Calculated properties

* EuSbF8 (P21/m, no. 11): r²SCAN shifted to the HSE06 gap n(589 nm, E ⊥ ab) 1.45, refractive index along the a axis at 589 nm 1.46, b-axis refractive index at 589 nm 1.49
* NaTlSnBr6 (P-31c): r²SCAN+rVV10 shifted to the HSE06 gap refractive index for 589 nm light polarised normal to the c axis 2.14, refractive index nc at 589 nm 2.15
* GaIrSe3 (P21/m, no. 11): r²SCAN+rVV10 shifted to the HSE06 gap n (λ = 589 nm, E at 41° to a) 3.49, b-axis refractive index at 589 nm 3.63, n(589 nm) at 48° from c 4.07
* NaTlTeCl6 (P-31c, no. 163): r²SCAN shifted to the HSE06 gap+SOC refractive index for 589 nm light polarised normal to the c axis 2.20, refractive index nc at 589 nm 2.22
* RbBa2PuO6 (P21/c, no. 14): r²SCAN shifted to the HSE06 gap n(589 nm) at 11° from c 2.07, b-axis refractive index at 589 nm 2.09, n (λ = 589 nm, E at 23° to a) 2.10
* LiPdCl4 (P-1, no. 2): r²SCAN+rVV10 shifted to the HSE06 gap n(589 nm) at 27° from c 2.51, n (λ = 589 nm, E at 41° to b) 2.67, n (λ = 589 nm, E at 14° to a) 4.41
* C19H15BrN2O (P-1, no. 2): r²SCAN+rVV10 shifted to the HSE06 gap n (λ = 589 nm, E at 21° to b) 1.70, n (λ = 589 nm, E at 40° to a) 2.02, n(589 nm) at 30° from c 2.38
* LaMgB3O7 (Cmme, no. 67): r²SCAN shifted to the HSE06 gap refractive index along the a axis at 589 nm 1.83, b-axis refractive index at 589 nm 1.79, refractive index nc at 589 nm 1.80
* Tl3TeCl7 (Cm, no. 8): r²SCAN+rVV10 shifted to the HSE06 gap refractive index at 589 nm approximately along c* 2.20, b-axis refractive index at 589 nm 2.26, n (λ = 589 nm, E at 3° to a) 2.34
* C14H16O4Se (C2/c, no. 15): r²SCAN+rVV10 shifted to the HSE06 gap b-axis refractive index at 589 nm 1.68, n (λ = 589 nm, E at 3° to a) 1.73, refractive index at 589 nm approximately along c* 2.05
* Ba2LaInO5 (Cmc21, no. 36): r²SCAN shifted to the HSE06 gap refractive index along the a axis at 589 nm 2.05, b-axis refractive index at 589 nm 2.04, refractive index nc at 589 nm 1.99
* C14H12Ag2N2O4 (C2/c, no. 15): r²SCAN+rVV10 shifted to the HSE06 gap n (λ = 589 nm, E at 24° to a) 1.69, n(589 nm) at 40° from c 1.94, b-axis refractive index at 589 nm 2.01
* Rb3Pb2Br5Cl2 (I4/mmm, no. 139): r²SCAN shifted to the HSE06 gap+SOC refractive index for 589 nm light polarised normal to the c axis 2.23, refractive index nc at 589 nm 2.00
* Cs8AmO6 (R-3, no. 148): r²SCAN+rVV10 shifted to the HSE06 gap refractive index for 589 nm light polarised normal to the c axis 2.14, refractive index nc at 589 nm 2.06
* CaB2S4 (Cccm, no. 66): r²SCAN shifted to the HSE06 gap refractive index along the a axis at 589 nm 2.42, b-axis refractive index at 589 nm 2.24, refractive index nc at 589 nm 2.24
* K3LuV2O8 (P21/m, no. 11): r²SCAN shifted to the HSE06 gap b-axis refractive index at 589 nm 1.87, n (λ = 589 nm, E at 43° to a) 1.88, n(589 nm) at 45° from c 1.90
* LiMgAlH6 (P42nm, no. 102): r²SCAN shifted to the HSE06 gap refractive index for 589 nm light polarised normal to the c axis 1.93, refractive index nc at 589 nm 1.95
* C10H8O4 (C2/c, no. 15): r²SCAN+rVV10 shifted to the HSE06 gap b-axis refractive index at 589 nm 1.66, n(589 nm) at 54° from c 1.70, n (λ = 589 nm, E at 17° to a) 1.82
* NaLaZr2O6 (Imm2): r²SCAN shifted to the HSE06 gap refractive index along the a axis at 589 nm 2.05, b-axis refractive index at 589 nm 2.06, refractive index nc at 589 nm 2.07
* Kurrol's salt (NaPO3) (P21/c, no. 14): r²SCAN shifted to the HSE06 gap n(589 nm) at 55° from c 1.53, n (λ = 589 nm, E at 24° to a) 1.53, b-axis refractive index at 589 nm 1.54; vs experiment: NaPO3 (amorphous): refractive index 1.482 (at 589 nm)
* FeSbO4 (Cmmm, no. 65): r²SCAN+U shifted to the HSE06 gap refractive index along the a axis at 589 nm 2.18, b-axis refractive index at 589 nm 2.11, refractive index nc at 589 nm 2.25
* AgAl(SeO4)2 (C2/m, no. 12): r²SCAN shifted to the HSE06 gap b-axis refractive index at 589 nm 1.76, n (λ = 589 nm, E at 24° to a) 1.77, n(589 nm) at 21° from c 1.82
* Rb3K2OsO6 (C2/m, no. 12): r²SCAN shifted to the HSE06 gap n (λ = 589 nm, E at 36° to a) 1.39, n (λ = 589 nm, E at 46° to b) 1.75, n (λ = 589 nm, E at 54° to a) 1.88
* NiFe2Br6Cl2 (P-3, no. 147): r²SCAN+U+rVV10 shifted to the HSE06 gap refractive index for 589 nm light polarised normal to the c axis 2.20, refractive index nc at 589 nm 2.19
* NaPbIF2 (Cmcm, no. 63): r²SCAN shifted to the HSE06 gap+SOC refractive index along the a axis at 589 nm 2.19, b-axis refractive index at 589 nm 2.04, refractive index nc at 589 nm 2.15
* Ca5V3O12Cl (P63/m, no. 176): r²SCAN shifted to the HSE06 gap refractive index for 589 nm light polarised normal to the c axis 1.96, refractive index nc at 589 nm 1.94
* Tl3Sc3US8 (R-3m, no. 166): r²SCAN+rVV10 shifted to the HSE06 gap refractive index for 589 nm light polarised normal to the c axis 2.90, refractive index nc at 589 nm 2.73
* La5Si3O13 (P63/m, no. 176): r²SCAN shifted to the HSE06 gap refractive index for 589 nm light polarised normal to the c axis 1.68, refractive index nc at 589 nm 1.69
* AgAl5Te8 (C2, no. 5): r²SCAN+rVV10 shifted to the HSE06 gap n(589 nm) at 7° from c 3.02, 589 nm index of refraction with vibration direction approximately normal to (100) 3.04, b-axis refractive index at 589 nm 3.11
* NaLiPaCl6 (P-31c, no. 163): r²SCAN+rVV10 shifted to the HSE06 gap refractive index for 589 nm light polarised normal to the c axis 1.72, refractive index nc at 589 nm 1.70
* CsScSe2 (R-3m, no. 166): r²SCAN+rVV10 shifted to the HSE06 gap refractive index for 589 nm light polarised normal to the c axis 2.71, refractive index nc at 589 nm 2.52
* Ho2CrO6 (C2/c, no. 15): r²SCAN shifted to the HSE06 gap b-axis refractive index at 589 nm 2.32, n(589 nm) at 3° from c 2.33, 589 nm index of refraction with vibration direction approximately normal to (100) 2.42